| Formula | Space group | Case | Method | Remark | top zone-centre optical mode [1/cm] |
|---|---|---|---|---|---|
| Ba3SrNiO5 | #129 | - | r2SCAN+U | without LO-TO splitting | 578 |
| Ca3Ti2O7 | #139 | - | r2SCAN meta-GGA | has imaginary modes; without LO-TO splitting | 757 |
| BaNi3 | #166 | -1% uniaxial deformation along [0001] | HSE06 hybrid DFT | without LO-TO splitting | 153 |
| hexagonal Mn3Ga | - | - | r2SCAN meta-GGA | without LO-TO splitting | 254 |
| PdNiIn2 | #225 | - | r2SCAN meta-GGA | without LO-TO splitting | 156 |
| Li2InGaTe4 | #82 | - | r2SCAN+D3(BJ) | without LO-TO splitting | 341 |
| SiH3Cl | #36 | at a pressure of 4 GPa | rVV10 | without LO-TO splitting | 2309 |